Computed values

rhombohedral Ta3Sb(PO4)6 (R3) by r2SCAN meta-GGA => isochoric heat capacity (50 K) 102 J/(mol K), isochoric heat capacity (100 K) 238 J/(mol K), isochoric heat capacity (200 K) 428 J/(mol K), isochoric heat capacity (298 K) 551 J/(mol K), isochoric heat capacity (600 K) 731 J/(mol K), isochoric heat capacity (1000 K) 799 J/(mol K)
hexagonal HfTiSi (P-62m) by r2SCAN meta-GGA => energy above hull 0.0 meV/atom, cohesive energy 6.04 eV/atom, states at Fermi level 0.42 per eV per atom, unenhanced Sommerfeld coefficient 3.00 mJ/(mol K²), density 8.23 g/cm³, formation energy with spin-orbit coupling -0.798 eV/atom
trigonal PtAu2Bi6 (P-31m) by r²SCAN+rVV10 => energy above hull 65 meV/atom, cohesive energy 3.25 eV/atom, states at Fermi level 0.45 per eV per atom, unenhanced Sommerfeld coefficient 9.54 mJ/(mol K²), density 12.02 g/cm³, formation energy with spin-orbit coupling 0.013 eV/atom
skutterudite iridium triphosphide (IrP3) by r2SCAN meta-GGA => vibrational entropy (50 K) 2.8 J/(mol K), vibrational entropy (100 K) 15.2 J/(mol K), vibrational entropy (200 K) 48.0 J/(mol K), vibrational entropy (298 K) 77.2 J/(mol K), vibrational entropy (600 K) 139.6 J/(mol K), vibrational entropy (1000 K) 188.8 J/(mol K)
La12Ni6Au (Im-3) by r2SCAN meta-GGA => energy above hull 4 meV/atom, cohesive energy 4.42 eV/atom, states at Fermi level 0.82 per eV per atom, unenhanced Sommerfeld coefficient 36.9 mJ/(mol K²), density 7.15 g/cm³, formation energy with spin-orbit coupling -0.289 eV/atom
melt-quenched amorphous HfO2-Ta2O5-MgO-Al2O3 (molar ratio 59:13.9:20.5:6.6) by r²SCAN+rVV10 (remark: a learned potential made the glass) => vibrational entropy at 300 K 2.31 k_B per atom, zero-point energy 71.5 meV/atom
Sc3NiCu2Al3 (P-62m) by PBEsol+DMFT => electronic heat capacity coefficient γ 12.402 mJ/(mol K²)
orthorhombic LaPd2Ga5 (Immm) by r2SCAN meta-GGA => energy above hull 54 meV/atom, cohesive energy 3.93 eV/atom, states at Fermi level 0.29 per eV per atom, unenhanced Sommerfeld coefficient 5.44 mJ/(mol K²), density 7.87 g/cm³